6R-tantalum(IV) selenide was studied in r²SCAN+D3(BJ), where its unit-cell volume (hexagonal axes) equals 394.0 Å³ and its number of formula units Z equals 6.

Si₂GeN₄ (space group P2₁/m) was studied in PET-OMAD-S (machine-learned potential), where its unit cell volume (Z = 2) equals 155.2 Å³ and its volume per atom equals 11.09 Å³.

ZnAgSr (space group P6̄2m) was studied in PET-OMat-S (machine-learned potential), where its unit cell volume equals 229.1 Å³, its number of atoms in the cell equals 9 and its volume per atom equals 25.45 Å³.

Al₂RhPtIr₂ (space group P4mm) was studied in HSE06, where its cell volume (Z = 1) equals 82.53 Å³.

Sn₂Mn₆ZrGe₂As₂ (space group P6/mmm) was studied in r²SCAN, where its volume of the conventional unit cell equals 216.3 Å³ and its number of atoms in the cell equals 13.

Al₃InP₂Sb₂ (space group Cm) was studied in SevenNet-0 (machine-learned potential), where its cell volume V equals 421.7 Å³ and its number of formula units Z equals 2.

Within PET-OMat-S (machine-learned potential), Heusler InCu₂Ti (space group Fm3̄m) is found to have a cell volume V (16 atoms) of 243.8 Å³ and a volume per atom of 15.24 Å³.

Ni₃Fe₂Hf (space group Imm2) was studied in PBEsol, where its volume of the unit cell (12 atoms) equals 146.8 Å³.

Within PBEsol, Au₂LiSb₂ (space group I4/mmm) is found to have a unit cell volume of 244.0 Å³ and a number of formula units Z of 2.

SiGe (space group P6̄m2) was studied in r²SCAN+rVV10, where its unit cell volume equals 84.69 Å³ and its number of formula units Z equals 2.

Within PET-OMat-S (machine-learned potential), GaHf₂P (space group Cmcm) is found to have a cell volume V (16 atoms) of 294.2 Å³.

α-ThSi2-type strontium disilicide was studied in MACE-MPA-0 (machine-learned potential), where its unit cell volume equals 272.3 Å³ and its number of formula units Z equals 4.

Na₃NXe (space group Pm3̄m) was studied in r²SCAN+rVV10, where its cell volume V (Z = 1) equals 115.6 Å³.

Within r²SCAN, PdCaBaO₄ (space group P2/m) is found to have a unit cell volume of 116.4 Å³ and a number of atoms in the cell of 7.

Within r²SCAN, Gd₂Po₄O₁₁ (space group C2/c) is found to have a volume of the conventional unit cell (68 atoms) of 979.9 Å³.

SnSiO₄ (space group Pmn2₁) was studied in rigid-ion Morse (force field), where its volume of the unit cell equals 121.5 Å³, its number of formula units Z equals 2 and its volume per atom equals 10.12 Å³.

ZnRh₄Sc₃ (space group R3̄m) was studied in r²SCAN, where its volume of the conventional unit cell (hexagonal axes, Z = 3) equals 374.9 Å³.

Within HSE06, ZrY₂N₃ (space group I4/mmm) is found to have a cell volume (12 atoms) of 161.9 Å³.

Within r²SCAN, Sc6SiS4 (space group Cmcm) is found to have a conventional cell volume (Z = 4) of 820.6 Å³.

Pt₅TiP (space group P4/mmm) was studied in PBEsol, where its volume of the conventional unit cell (Z = 1) equals 104.7 Å³.

Ca2Cu3AlPb4 (space group P-4m2) was studied in PBEsol, where its conventional cell volume (Z = 1) equals 228.5 Å³.

SnMgBr₆ (space group R3̄) was studied in SevenNet-0 (machine-learned potential), where its unit cell volume (hexagonal axes, 24 atoms) equals 740.3 Å³.

Within BEEF-vdW, GaAg₂Ca₃ (space group Cmmm) is found to have a volume of the conventional unit cell (Z = 2) of 315.3 Å³.

Within LDA, LaGeAlTiO₆ (space group F4̄3m) is found to have a volume of the conventional unit cell of 429.1 Å³ and a number of formula units Z of 4.